- Mn2RuN (R3m): DFT (r2SCAN) unscreened intraband plasma energy 3.37 eV, plasmonic quality factor −ε1/ε2 at 633 nm 0.03, solar absorptivity of the opaque material 37 %, fraction of daylight transmitted by a 10-nm-thick film 17 %, average interband dielectric loss factor ε″ over the 800–2500 nm band 56
- WNi2Ir (I-4m2): DFT (r2SCAN) unscreened intraband plasma energy 4.61 eV, unscreened plasma energy (minimum over polarisation directions) 4.48 eV, lowest plasmon frequency 16.49 eV, solar absorptivity of the opaque material 40 %, fraction of daylight transmitted by a 10-nm-thick film 13 %, spectral width of the hyperbolic regime 0.00 eV
- Ca2AgGe2 (P4/mbm): DFT (r2SCAN) unscreened intraband plasma energy 3.64 eV, unscreened plasma energy (minimum over polarisation directions) 2.65 eV, lowest plasmon frequency 12.96 eV, solar absorptivity of the opaque material 51 %, fraction of daylight transmitted by a 10-nm-thick film 35 %, spectral width of the hyperbolic regime 0.00 eV
- Sc4GaAsTe2 (P2/m): DFT (r2SCAN) unscreened intraband plasma energy 2.20 eV, unscreened plasma energy (minimum over polarisation directions) 2.00 eV, lowest plasmon frequency 16.46 eV, solar absorptivity of the opaque material 58 %, fraction of daylight transmitted by a 10-nm-thick film 40 %, spectral width of the hyperbolic regime 0.00 eV
- Ti2TaV2B6 (Cmmm): DFT (r2SCAN) unscreened intraband plasma energy 3.37 eV, unscreened plasma energy (minimum over polarisation directions) 2.91 eV, lowest plasmon frequency 22.73 eV, solar absorptivity of the opaque material 44 %, fraction of daylight transmitted by a 10-nm-thick film 22 %, spectral width of the hyperbolic regime 0.00 eV
- Ba5MgZn4 (P4/mmm): DFT (r2SCAN) unscreened intraband plasma energy 4.17 eV, unscreened plasma energy (minimum over polarisation directions) 3.81 eV, lowest plasmon frequency 8.27 eV, plasmonic quality factor −ε1/ε2 at 633 nm 0.23, solar absorptivity of the opaque material 37 %, fraction of daylight transmitted by a 10-nm-thick film 34 %
- Zr2AuGa3 (Fmmm): DFT (r2SCAN) unscreened intraband plasma energy 2.82 eV, unscreened plasma energy (minimum over polarisation directions) 1.98 eV, lowest plasmon frequency 15.00 eV, solar absorptivity of the opaque material 46 %, fraction of daylight transmitted by a 10-nm-thick film 21 %, spectral width of the hyperbolic regime 0.00 eV
- La4SbTe3 (Cmmm): r2SCAN+rVV10 unscreened intraband plasma energy 4.25 eV, unscreened plasma energy (minimum over polarisation directions) 4.18 eV, lowest plasmon frequency 10.59 eV, solar absorptivity of the opaque material 58 %, fraction of daylight transmitted by a 10-nm-thick film 64 %, spectral width of the hyperbolic regime 0.00 eV
- Rh3Si (Pnma): DFT (r2SCAN) unscreened intraband plasma energy 3.31 eV, unscreened plasma energy (minimum over polarisation directions) 2.85 eV, lowest plasmon frequency 21.32 eV, plasmonic quality factor −ε1/ε2 at 633 nm 0.16, solar absorptivity of the opaque material 35 %, fraction of daylight transmitted by a 10-nm-thick film 17 %
- Sr3Ag8Al3 (C2/m): DFT (r2SCAN) unscreened intraband plasma energy 3.91 eV, unscreened plasma energy (minimum over polarisation directions) 3.33 eV, lowest plasmon frequency 9.01 eV, plasmonic quality factor −ε1/ε2 at 633 nm 0.81, solar absorptivity of the opaque material 30 %, fraction of daylight transmitted by a 10-nm-thick film 35 %
- Cu5Ga2Al (I4/mmm): DFT (r2SCAN) unscreened intraband plasma energy 8.24 eV, unscreened plasma energy (minimum over polarisation directions) 8.02 eV, lowest plasmon frequency 16.23 eV, plasmonic quality factor −ε1/ε2 at 633 nm 0.61, solar absorptivity of the opaque material 26 %, fraction of daylight transmitted by a 10-nm-thick film 22 %
- SrNiPdP2 (I-4m2): DFT (r2SCAN) unscreened intraband plasma energy 4.58 eV, unscreened plasma energy (minimum over polarisation directions) 4.20 eV, lowest plasmon frequency 14.73 eV, solar absorptivity of the opaque material 51 %, fraction of daylight transmitted by a 10-nm-thick film 42 %, spectral width of the hyperbolic regime 0.00 eV
- Ba2BiSe4 (Pbam): r2SCAN+rVV10 unscreened intraband plasma energy 1.83 eV, unscreened plasma energy (minimum over polarisation directions) 1.34 eV, lowest plasmon frequency 1.59 eV, above-plasmon transparency window width 0.00 eV, solar absorptivity of the opaque material 73 %, fraction of daylight transmitted by a 10-nm-thick film 77 %
- Nb2VFe3 (P63/mmc): DFT (r2SCAN) unscreened intraband plasma energy 2.14 eV, unscreened plasma energy (minimum over polarisation directions) 1.66 eV, lowest plasmon frequency 9.71 eV, plasmonic quality factor −ε1/ε2 at 633 nm 0.08, solar absorptivity of the opaque material 36 %, fraction of daylight transmitted by a 10-nm-thick film 15 %
- La3Rh4Bi2Sb2 (P-3m1): DFT (r2SCAN) unscreened intraband plasma energy 2.91 eV, unscreened plasma energy (minimum over polarisation directions) 1.71 eV, lowest plasmon frequency 12.69 eV, solar absorptivity of the opaque material 48 %, fraction of daylight transmitted by a 10-nm-thick film 25 %, spectral width of the hyperbolic regime 0.00 eV
- Nb2SiTe4 (P2/m): r2SCAN+rVV10 unscreened intraband plasma energy 1.78 eV, unscreened plasma energy (minimum over polarisation directions) 0.41 eV, lowest plasmon frequency 18.13 eV, solar absorptivity of the opaque material 59 %, fraction of daylight transmitted by a 10-nm-thick film 32 %, spectral width of the hyperbolic regime 0.07 eV
- Rh5IrIn6 (P2/m): DFT (r2SCAN) unscreened intraband plasma energy 4.99 eV, unscreened plasma energy (minimum over polarisation directions) 4.24 eV, lowest plasmon frequency 11.93 eV, solar absorptivity of the opaque material 45 %, fraction of daylight transmitted by a 10-nm-thick film 31 %, spectral width of the hyperbolic regime 0.00 eV
- RhAu2Sn4 (C2/m): DFT (r2SCAN) unscreened intraband plasma energy 5.39 eV, unscreened plasma energy (minimum over polarisation directions) 4.30 eV, lowest plasmon frequency 13.42 eV, plasmonic quality factor −ε1/ε2 at 633 nm 0.18, solar absorptivity of the opaque material 33 %, fraction of daylight transmitted by a 10-nm-thick film 18 %
- CaPdBi (Pnma): DFT (r2SCAN) unscreened intraband plasma energy 3.54 eV, unscreened plasma energy (minimum over polarisation directions) 3.09 eV, lowest plasmon frequency 11.50 eV, solar absorptivity of the opaque material 54 %, fraction of daylight transmitted by a 10-nm-thick film 37 %, spectral width of the hyperbolic regime 0.00 eV
- Y3Cu2 (P4/mbm): DFT (r2SCAN) unscreened intraband plasma energy 2.75 eV, unscreened plasma energy (minimum over polarisation directions) 2.67 eV, lowest plasmon frequency 12.23 eV, plasmonic quality factor −ε1/ε2 at 633 nm 0.64, solar absorptivity of the opaque material 42 %, fraction of daylight transmitted by a 10-nm-thick film 38 %
- Y2MnCo3 (P63/mmc): DFT (r2SCAN) unscreened intraband plasma energy 3.13 eV, lowest plasmon frequency 14.13 eV, plasmonic quality factor −ε1/ε2 at 633 nm 0.19, solar absorptivity of the opaque material 40 %, fraction of daylight transmitted by a 10-nm-thick film 21 %, spectral width of the hyperbolic regime 0.00 eV
- SrNiGe (P213): DFT (r2SCAN) unscreened intraband plasma energy 2.46 eV, lowest plasmon frequency 12.66 eV, plasmonic quality factor −ε1/ε2 at 633 nm 0.06, solar absorptivity of the opaque material 46 %, fraction of daylight transmitted by a 10-nm-thick film 27 %, average interband dielectric loss factor ε″ over the 800–2500 nm band 29
- Y3Ni8In (R3m): DFT (r2SCAN) unscreened intraband plasma energy 2.55 eV, unscreened plasma energy (minimum over polarisation directions) 2.24 eV, lowest plasmon frequency 13.52 eV, plasmonic quality factor −ε1/ε2 at 633 nm 0.22, solar absorptivity of the opaque material 39 %, fraction of daylight transmitted by a 10-nm-thick film 25 %
- Sn2Bi (Fmmm): r2SCAN+rVV10 unscreened intraband plasma energy 7.73 eV, unscreened plasma energy (minimum over polarisation directions) 6.90 eV, lowest plasmon frequency 4.95 eV, above-plasmon transparency window width 0.00 eV, plasmonic quality factor −ε1/ε2 at 633 nm 1.9, solar absorptivity of the opaque material 13 %